Simulation summary

compound  space group  method  result  experiment
YInI₄  C2/m  r²SCAN+rVV10  formation energy relative to the convex hull 45 meV/atom; cohesive energy 3.35 eV/atom; ρ 4.64 g/cc; formation energy with SOC -1.193 eV/atom  -
LiSr₄Si₄N₈F  P4nc  r²SCAN  formation energy relative to the convex hull 0.0 meV/atom; cohesive energy 5.32 eV/atom; ρ 4.18 g/cc  -
K₄La₃PuO₈  R3̄m  r²SCAN  formation energy relative to the convex hull 2 meV/atom; cohesive energy 5.40 eV/atom; ρ 5.37 g/cc; formation energy with SOC -2.823 eV/atom  -
Pt₂ZrO₆  P3̄1m  r²SCAN  formation energy relative to the convex hull 68 meV/atom; cohesive energy 5.38 eV/atom; ρ 9.26 g/cc; formation energy with SOC -1.618 eV/atom  -
pyrochlore yttrium zirconate  -  r²SCAN  formation energy relative to the convex hull 55 meV/atom; cohesive energy 7.37 eV/atom; ρ 5.43 g/cc  -
Cu₂InAlSe₂S₂  P1  r²SCAN  formation energy relative to the convex hull 42 meV/atom; cohesive energy 3.82 eV/atom; ρ 4.78 g/cc  -
Zn2VWO6  P21/c  r²SCAN+U  formation energy relative to the convex hull 90 meV/atom; ρ 7.43 g/cc  -
Pb₂(PO₄)I  P2₁/c  r²SCAN  formation energy relative to the convex hull 0.0 meV/atom; cohesive energy 4.55 eV/atom; ρ 6.52 g/cc; formation energy with SOC -1.754 eV/atom  -
chalcopyrite MgGeSb₂  -  r²SCAN+rVV10  formation energy relative to the convex hull 94 meV/atom; cohesive energy 2.98 eV/atom; ρ 4.55 g/cc; formation energy with SOC -0.112 eV/atom  -
CaAg₃Cl₆  P1̄  r²SCAN+rVV10  formation energy relative to the convex hull 62 meV/atom; cohesive energy 3.20 eV/atom; ρ 3.91 g/cc  -
CdZnO2  Pmn21  r²SCAN  formation energy relative to the convex hull 66 meV/atom; cohesive energy 3.44 eV/atom; ρ 6.31 g/cc  -
C₁₅H₁₃IN₂OS  P1̄  r²SCAN+rVV10  formation energy relative to the convex hull 216 meV/atom; cohesive energy 5.00 eV/atom; ρ 1.85 g/cc; formation energy with SOC -0.065 eV/atom  -
Cs₂AgIrF₆  Fm3̄m  r²SCAN  formation energy relative to the convex hull 37 meV/atom; cohesive energy 3.83 eV/atom; ρ 6.41 g/cc; formation energy with SOC -2.177 eV/atom  -
CaHg₂CdF₈  I4̄m2  r²SCAN  formation energy relative to the convex hull 2 meV/atom; cohesive energy 3.42 eV/atom; ρ 7.10 g/cc; formation energy with SOC -2.478 eV/atom  -
SrAu₂O₂  I4₁/amd  r²SCAN  formation energy relative to the convex hull 158 meV/atom; cohesive energy 4.10 eV/atom; ρ 9.73 g/cc; formation energy with SOC -1.223 eV/atom  -
KNa₂CrF₆  P2₁/c  r²SCAN+U  formation energy relative to the convex hull 46 meV/atom; ρ 2.99 g/cc  -
Sn₃(P₂O₇)₂  P2₁/c  r²SCAN  formation energy relative to the convex hull 34 meV/atom; cohesive energy 5.12 eV/atom; ρ 3.85 g/cc; formation energy with SOC -2.107 eV/atom  -
Ag₂ZrI₈  C2/m  r²SCAN+rVV10  formation energy relative to the convex hull 60 meV/atom; cohesive energy 2.70 eV/atom; ρ 4.95 g/cc; formation energy with SOC -0.509 eV/atom  -
monoclinic wolframite-type copper tungstate  -  r²SCAN  formation energy relative to the convex hull 16 meV/atom; cohesive energy 5.65 eV/atom; ρ 7.93 g/cc; formation energy with SOC -1.774 eV/atom  CuWO4 (P-1): density 7.5 g/cm³ (298 K), formation enthalpy -1.9088 eV/atom (298 K)
LiPb₂YTe₄  P2/m  r²SCAN+rVV10  formation energy relative to the convex hull 46 meV/atom; cohesive energy 3.74 eV/atom; ρ 6.74 g/cc; formation energy with SOC -0.911 eV/atom  -
Fr₂KYbCl₆  Fm3̄m  r²SCAN+rVV10  formation energy relative to the convex hull 0.0 meV/atom; ρ 4.31 g/cc; formation energy with SOC -2.428 eV/atom  -
CsK₂TlBr₄  P2/m  r²SCAN+rVV10  formation energy relative to the convex hull 32 meV/atom; cohesive energy 3.07 eV/atom; ρ 4.01 g/cc; formation energy with SOC -1.688 eV/atom  -
ScGeSbO₆  P4₂nm  r²SCAN  formation energy relative to the convex hull 48 meV/atom; cohesive energy 5.33 eV/atom; ρ 5.67 g/cc; formation energy with SOC -2.269 eV/atom  -
C₁₉H₁₈N₂O  Cc  r²SCAN+rVV10  formation energy relative to the convex hull 162 meV/atom; cohesive energy 5.10 eV/atom; ρ 1.36 g/cc  -